First-principles data

mBJ run on Hf2SnSiO8 (No. 35) finished: calculated smallest direct gap = 4.893 eV
r2SCAN run on MgCd2S2Te (No. 156), +1.5% isotropic strain within the (0001) plane finished: calculated smallest direct gap = 0.702 eV
LDA run on Pb5SSe2Te2 (I4mm), (010) surface, 9.3 Å film finished: calculated smallest direct gap = 0.694 eV
LDA run on Li2Ba2BiSb (Imma), -1% biaxial strain in the (001) plane finished: calculated smallest direct gap = 0.393 eV
vdW-DF3-opt1 run on rutile stannic oxide, +1.5% isotropic strain within the (100) plane finished: calculated smallest direct gap = 0.861 eV; vs experiment: unstrained SnO2 (rutile, P42/mnm): band gap 3.5 eV
HSE06 run on CaYNO (P4/mmm) finished: calculated smallest direct gap = 1.764 eV
rMS-RPBEl run on Ca4PbTe5 (No. 139) finished: calculated smallest direct gap = 1.303 eV
M06-SX run on Ca3OTe2 (No. 164) finished: calculated smallest direct gap = 1.997 eV, hole mass (harmonic mean over directions) = 0.359 m_e
DD-PBE0 run on SnSi3Ge6 (Cm) finished: calculated smallest direct gap = 0.808 eV
LDA run on Mg3CdZn2S6 (No. 156) finished: calculated smallest direct gap = 1.667 eV
PBE0@PBE run on KLiS (No. 129), cell parameters taken from RbLiS finished: calculated smallest direct gap = 4.543 eV
M08-HX run on AuBSe2 (I-42d) finished: calculated smallest direct gap = 4.491 eV